We ran rMS-RPBEl on SnTa in P213, #198 and found that its unit cell volume (Z = 4) is 157.8 Å³.
When ordered Ba0.5Ca0.5 in Fd-3m, #227 is calculated with r²SCAN, the unit cell volume (16 atoms) is 831.3 Å³.
We ran r²SCAN on Ru4Rh in P-3m1 and found that its volume of the conventional unit cell (Z = 2) is 135.4 Å³ and its volume per atom is 13.54 Å³.
We ran LDA on chalcopyrite GeSb2Zn and found that its cell volume V is 437.2 Å³ and its number of atoms in the cell is 16.